{"formula": "Pd5Cu4", "sg": "No. 139", "xc": "PBEsol+DMFT", "largest persistent d-electron local moment in the paramagnet [μB]": 0.034, "largest instantaneous d-shell moment m_inst [μB]": 0.617, "quasiparticle mass renormalization": 1.043}